Calculated properties

Q: What does r2SCAN+rVV10 give for L21 Co2MnTi (remark: doubtful)?
A: The unit cell volume is 198.0 Å³, the number of formula units Z is 4 and the volume per atom is 12.37 Å³.

Task: estimate the DFT-r2SCAN result for B2Pt6Y (No. 191).
Answer: cell volume (Z = 1) 147.2 Å³

Task: estimate the DFT-r2SCAN result for CaLi2Sb2Te3Ti3 (No. 160).
Answer: volume of the conventional unit cell (hexagonal axes, Z = 3) 802.6 Å³ and volume per atom 24.32 Å³

Task: estimate the TM result for Mn6N (No. 162).
Answer: volume of the conventional unit cell 68.76 Å³ and number of formula units Z 1

Q: What does DFT-r2SCAN give for CNiSr (No. 8)?
A: The unit cell volume (30 atoms) is 536.4 Å³.

Q: What does DFT-r2SCAN give for ZrTi3N (Pm-3m)?
A: The unit cell volume is 76.15 Å³ and the number of formula units Z is 1.

Task: estimate the DFT-r2SCAN result for BrCuLa2 (No. 225).
Answer: volume of the conventional unit cell 417.4 Å³ and number of atoms in the cell 16

Task: estimate the DFT-r2SCAN result for GaSb (No. 136).
Answer: conventional cell volume (Z = 4) 244.0 Å³ and volume per atom 30.50 Å³

Task: estimate the DFT-r2SCAN result for CaAg5Ga7 (Imm2).
Answer: unit cell volume (Z = 2) 472.9 Å³

Task: estimate the r2SCAN+U result for GaO5ScTi (No. 14).
Answer: volume of the unit cell (Z = 8) 647.7 Å³

Task: estimate the optB88-vdW result for Cu2LiY3 (No. 123).
Answer: cell volume 132.8 Å³ and number of atoms in the cell 6

Q: What does PET-OMat-S (machine-learned potential) give for TiW3Co8 (P-4m2)?
A: The cell volume (Z = 1) is 144.6 Å³.

Q: What does DFT (LDA) give for CuPt-ordered GaP0.5As0.5?
A: The conventional cell volume (hexagonal axes) is 254.0 Å³ and the number of atoms in the cell is 12.

Task: estimate the r2SCAN+rVV10 result for SeTe5Y4 (No. 12).
Answer: conventional cell volume 666.8 Å³ and number of formula units Z 2

Task: estimate the DFT-PBEsol result for I4Li2NaTl (No. 65).
Answer: unit cell volume 520.4 Å³ and number of formula units Z 2

Q: What does PET-OMat-S (machine-learned potential) give for O3W (No. 129)?
A: The unit cell volume (8 atoms) is 114.8 Å³.